First-principles data

Crystal, Space group, Theory, Result
Ba2PbO4, Pbam, r²SCAN, cell volume V 250.7 Å³; number of atoms in the cell 14
Pt5Na3, P4/mmm, r²SCAN, cell volume V 129.7 Å³; number of formula units Z 1
NaLiNb2O6, P2/m, PBE, cell volume V 242.4 Å³; number of atoms in the cell 20; volume per atom 12.12 Å³
NbHfSi2CGe3, Cm, r2SCAN+SOC, cell volume V (Z = 2) 271.1 Å³; volume per atom 16.94 Å³
Al2Cu3Ag2, C2/m, HSE12, cell volume V (Z = 2) 200.2 Å³; volume per atom 14.30 Å³
alpha-ZrSi, Pnma, PBE+D2, cell volume V (Z = 4) 138.6 Å³; volume per atom 17.32 Å³
PtRh2V3, P4/mmm, r²SCAN, cell volume V (Z = 1) 82.20 Å³
Cd6Zn3BeS2Te8, P1, r²SCAN, cell volume V 590.4 Å³; number of formula units Z 1
In2PdRh3La2, P3m1, r²SCAN, cell volume V (Z = 1) 170.2 Å³
Tl4NiLu, Cmcm, PBE, cell volume V (24 atoms) 613.0 Å³
BaMgC, P4/nmm, r²SCAN, cell volume V 153.0 Å³; number of atoms in the cell 6
damiaoite (In2Pt), -, r²SCAN, cell volume V (12 atoms) 262.7 Å³
Cu3Ga, P63/mmc, r²SCAN, cell volume V 97.12 Å³; number of formula units Z 2; volume per atom 12.14 Å³
PbMgLi2, P6_3/mmc, PBE, cell volume V 182.6 Å³; number of formula units Z 2
Hg3Si4O8, R-3m, HSE06, cell volume V (hexagonal axes) 1026 Å³; number of atoms in the cell 45
BAlP2, R3m, PBE, cell volume V (hexagonal axes) 194.3 Å³; number of atoms in the cell 12
BaMgSi, P4/nmm, r²SCAN, cell volume V 170.0 Å³; number of formula units Z 2
ZnTiZrN, P2/m, optPBE-vdW, cell volume V 120.0 Å³; number of formula units Z 2; volume per atom 15.00 Å³
AlGaIn2As4, I-42m, LDA, cell volume V (16 atoms) 400.9 Å³
Li2Nb2Se3S, P3m1, MS-PBEl, cell volume V 141.2 Å³; number of atoms in the cell 8
Zn2Ag2SiO5, P2_1/c, r²SCAN, cell volume V 514.0 Å³; number of atoms in the cell 40
PrRu2P2, I4/mmm, PET-OMat-S (machine-learned potential), cell volume V (Z = 2) 170.4 Å³
Ca6S5, C2/m, HSE06, cell volume V 550.3 Å³; number of formula units Z 2; volume per atom 25.01 Å³
CoIrHf3Si4, Cm, PET-OMat-S (machine-learned potential), cell volume V 284.1 Å³; number of atoms in the cell 18; volume per atom 15.78 Å³
TaYbRa2O6, Fm-3m, r²SCAN, cell volume V (40 atoms) 610.8 Å³
NpU2Tl3Se6, C2/m, r2SCAN+rVV10, cell volume V 720.7 Å³; number of atoms in the cell 24
BiGaO3, R3c, r²SCAN, "cell volume V (hexagonal axes, 30 atoms) 363.9 Å³"
InNiTlF6, P312, r2SCAN+U, cell volume V 155.9 Å³; number of formula units Z 1
PbAu3, Pm-3m, vdW-DF, cell volume V (4 atoms) 89.70 Å³
Nb2AlC MAX phase, P63/mmc, PET-OMAD-S (machine-learned potential), cell volume V (8 atoms) 114.7 Å³
WVGe4, P4/mmm, SevenNet-l3i5 (machine-learned potential), cell volume V (Z = 1) 90.55 Å³
Ni2PdPtGe4, Pm, PET-OMat-S (machine-learned potential), cell volume V (8 atoms) 122.7 Å³